1. Lu3NiGa2Al3 (space group P-62m): PBEsol+DMFT largest lasting moment of a d shell in the paramagnet 0.010 μB, largest instantaneous moment of a d shell 1.005 μB, mass enhancement of the quasiparticles 1.029
2. rutile TiO2 (space group P42/mnm), interstitial H, in the growth that favours it most: r2SCAN with HSE06 band edges (remark: further charges may be stable) formation energy with Fermi level in mid gap -0.15 eV
3. La₂PdCu₃Al₄ (space group P-4m2): DFT-r2SCAN absorption of a small sphere in water (400 to 700 nm) 25 μm²/μm³, absorption of a small sphere in water (700 to 1350 nm) 5.4 μm²/μm³
4. Pd₅ZnAl₂ (space group Pbam): DFT-r2SCAN permittivity at 633 nm (ε1) -12, permittivity at 633 nm (ε2) 23
5. In₃BiO₇ (space group Cmcm): DFT-HSE06 (remark: doubtful: it includes the strain energy of another functional's geometry) formation energy -1.27 eV/atom
6. SrLa2In2 (space group P4/mbm): DFT-r2SCAN field gradient Vzz (Sr) 6.45 ×10²¹ V/m², field gradient's asymmetry (Sr) 0.00, quadrupole coupling size (Sr) 47.6 MHz, highest NQR line (Sr) 7.93 MHz, field gradient Vzz (La) 11.3 ×10²¹ V/m², field gradient's asymmetry (La) 0.18
7. Ba₂GeSe₄ (space group Ama2), temp. 300 K: r2SCAN+rVV10 frequency below which heat is carried (50%) 23 cm-1, frequency below which heat is carried (90%) 95 cm-1
8. La₂FeN₂ (space group I4/mmm): DFT-r2SCAN interband ε2 (0.5 eV) 21, interband ε2 (0.75 eV) 9.8, interband ε2 (1 eV) 8.0, interband ε2 (1.25 eV) 7.2, interband ε2 (1.5 eV) 11, interband ε2 (2 eV) 5.6
9. BaCu₆P₂ (space group P4/mmm): DFT-r2SCAN elastic constant (C11) 171 GPa, elastic constant (C12) 10.6 GPa, elastic constant (C13) 67.7 GPa, elastic constant (C33) 117 GPa, elastic constant (C44) 43.6 GPa, elastic constant (C66) 10.1 GPa
10. Ba2CoOsO6 (space group P4/mmm), P4/mmm order with 33% unlike pairs: DFT-PBEsol density of states within about 0.4 eV of the Fermi level 0.605 states/eV per atom, spin polarisation near the Fermi level -35.04 %, largest spin moment on one atom 2.258 μB, energy relative to the Fm-3m order 35.03 meV/atom
11. ordered PtGa₀.₅Al₁.₅ (space group Pmc2₁): DFT-r2SCAN absorption of a small sphere in water (400 to 700 nm) 14 μm²/μm³, absorption of a small sphere in water (700 to 1350 nm) 6.5 μm²/μm³
12. Nb₀.₇Mg₀.₃O₂.₀₅ deposited on 4H-SiC: r2SCAN with hybrid band edges (remark: a learned potential made the glass; this method failed a lab check: barrier for electrons) electron barrier -0.183 eV
13. amorphous S₀.₄As₀.₃₉Se₀.₂₁: r2SCAN+rVV10 (remark: a learned potential made the glass; its conductivities tend to be high) Cahill-Pohl minimum thermal conductivity at 300 K 0.30 W/(m K), Cahill-Pohl minimum thermal conductivity at high temperature 0.30 W/(m K), longitudinal speed of sound 2.38 km/s, transverse speed of sound 1.28 km/s
14. P2/c MgWO4(110) on I-42d CuBSe2(110): r2SCAN+rVV10 with HSE06 band edges valence offset (film less substrate) -3.53 eV, conduction offset (film less substrate) -1.06 eV
15. Ag2VPO6 (space group C2/m), at 4 GPa: DFT-r2SCAN lowest optical phonon at the zone centre (negative if imaginary) 16.25 cm⁻¹, mean electronic relative permittivity 4.795, long-wavelength refractive index (mean over directions) 2.190
16. Fe₂TiV₃(PO₄)₆ (space group P1): DFT-HSE06 calculated band gap 1.54 eV